DFT results

According to r2SCAN+U, Cs₄Cu₆O₅ [#190] has a cell volume V (Z = 2) of 645.0 Å³.
According to r2SCAN, N₂NbTa [#189] has a conventional cell volume of 129.8 Å³, a number of formula units Z of 3 and a volume per atom of 10.81 Å³.
At the r2SCAN level, CuGa₂Rh₄V [#123] shows a cell volume V of 106.5 Å³, a number of atoms in the cell of 8 and a volume per atom of 13.31 Å³.
According to PBE, C54 TiSi2 [Fddd] has a unit-cell volume (Z = 8) of 342.0 Å³.
At the PET-OMat-S (machine-learned potential) level, Fe6Ga [R-3m] shows a cell volume (hexagonal axes) of 246.1 Å³, a number of atoms in the cell of 21 and a volume per atom of 11.72 Å³.
According to HSE06, Ni3PdIn8 [Pm-3m] has a unit-cell volume (Z = 1) of 241.8 Å³.
According to PBEsol, NiO₆Sr₂Ta [#225] has a unit-cell volume of 474.2 Å³ and a number of atoms in the cell of 40.
At the MS-B86bl level, HfSi₄V₂W [#25] shows a unit cell volume (8 atoms) of 116.6 Å³.